With r²SCAN, we obtain for Mg2Ir2PdZn5 (P4/mbm) a unit cell volume of 313.0 Å³ and a number of atoms in the cell of 20.
Calculations on Rb4RhO4 (C2/m) with MACE-MPA-0 (machine-learned potential) yield a volume of the conventional unit cell of 402.8 Å³ and a number of formula units Z of 2.
Calculations on InGaNBi (No. 156) with PET-OMAD-S (machine-learned potential) yield a unit cell volume of 86.90 Å³ and a number of atoms in the cell of 4.
Calculations on ScHf4TaGe4 (P4/m) with r²SCAN yield a cell volume (Z = 1) of 184.3 Å³.
Calculations on CuW2N3 (P-6m2) with r²SCAN yield a conventional cell volume (6 atoms) of 64.62 Å³ and a volume per atom of 10.77 Å³.
With rVV10, we obtain for kesterite CZTS a volume of the unit cell of 331.7 Å³, a number of formula units Z of 2 and a volume per atom of 20.73 Å³.
With HSE06, we obtain for Zn3Ta2O8 (No. 15) a unit cell volume of 643.2 Å³, a number of atoms in the cell of 52 and a volume per atom of 12.37 Å³.
With PBEsol, we obtain for PdPt2 (No. 164) a unit cell volume (3 atoms) of 44.45 Å³.
With LDA, we obtain for AgCdHgBSe4 (No. 82) a unit cell volume (Z = 2) of 360.9 Å³ and a volume per atom of 22.56 Å³.
Calculations on half-Heusler LuPtSb (No. 216) with PBEsol yield a volume of the conventional unit cell (12 atoms) of 268.9 Å³.
Calculations on HfTiSe3Te (No. 156) with HSE06+D3(BJ) yield a unit cell volume of 137.5 Å³ and a number of formula units Z of 1.
With MACE-MPA-0 (machine-learned potential), we obtain for ZnCu2O3 (No. 59) a volume of the unit cell of 129.6 Å³ and a number of atoms in the cell of 12.